DFT results

* AgBC4N4 [P-43m]: HSE06 net magnetic moment per formula unit 0.00 μB
* LiFeBr4 [P21/c]: r2SCAN+rVV10 net magnetic moment per formula unit 0.00 μB
* Cu2MnBr4 [I-42m]: r2SCAN+U+rVV10 net magnetic moment per formula unit 5.00 μB
* La6SnGe2 [Immm]: r²SCAN net magnetic moment per formula unit 2.38 μB
* Cu3AsS4 [I-42m]: r2SCANh net magnetic moment per formula unit 0.00 μB
* TaGa2Al [P4/mmm]: r²SCAN net magnetic moment per formula unit 0.00 μB
* Ga2GeO5 [P-1]: r²SCAN net magnetic moment per formula unit 0.00 μB
* La3FeAl2O9 [P4/mmm]: WC (remark: another spin order may be lower) net magnetic moment per formula unit 2.33 μB
* Ni4Se5 [C2221]: r²SCAN net magnetic moment per formula unit 0.00 μB
* Fe3Sb2O4Br4 [Cmce]: r2SCAN+U+rVV10 (remark: the magnetic order is undecided) net magnetic moment per formula unit 0.00 μB
* Hf3Te2 [I4/mmm]: r²SCAN net magnetic moment per formula unit 0.00 μB
* MgZr8Al2Pb3SnN4 [Pm]: r²SCAN net magnetic moment per formula unit 0.00 μB
* NaVO3 [Cmcm]: r2SCAN+U net magnetic moment per formula unit 0.00 μB
* CoNiCu [P3m1]: PBEsol (remark: other calculations of this phase find no net moment) net magnetic moment per formula unit 2.14 μB
* L12 MnPd3: r²SCAN (remark: the magnetic order is undecided) net magnetic moment per formula unit 0.00 μB
* LaCuF6 [R-3]: r²SCAN (remark: other calculations of this phase find no net moment) net magnetic moment per formula unit 2.0 μB
* K3Mn2O8 [R-3m]: r2SCAN+U net magnetic moment per formula unit 1.00 μB
* Eu5Zr3S12 [P-62m]: r²SCAN net magnetic moment per formula unit 33.0 μB
* Na2HfF6 [R3]: HSE06 net magnetic moment per formula unit 0.00 μB
* ZrSn2 [Fddd]: HSE06 net magnetic moment per formula unit 0.00 μB
* Li2Zn3P2H2 [P-3m1]: r²SCAN net magnetic moment per formula unit 0.00 μB
* Mg3Mn4Si4 [Immm]: r²SCAN net magnetic moment per formula unit 0.00 μB
* MnCoPtNi [Pmm2]: PBEsol (remark: another spin order may be lower) net magnetic moment per formula unit 5.97 μB
* ZrCd8Sn3Ge4P16 [I-4]: r2SCANh net magnetic moment per formula unit 0.00 μB
* La2MgO4 [I4/mmm]: r²SCAN net magnetic moment per formula unit 0.00 μB
* BaLaCrS4 [I4mm]: r2SCAN+rVV10 net magnetic moment per formula unit 0.00 μB
* Gd3GaBr3 [Pm-3m]: r²SCAN net magnetic moment per formula unit 0.00 μB
* CsBe2H5 [C2]: r²SCAN net magnetic moment per formula unit 0.00 μB
* Fe2Ni2Ga [R-3m]: r²SCAN net magnetic moment per formula unit 6.67 μB
* Sr2Cu5Al5 [Amm2]: r²SCAN net magnetic moment per formula unit 0.00 μB
* Li2Mn2GaTe5 [C2/m]: r²SCAN net magnetic moment per formula unit 0.00 μB
* K2SnGeF6 [Pm]: rev-vdW-DF2 net magnetic moment per formula unit 0.00 μB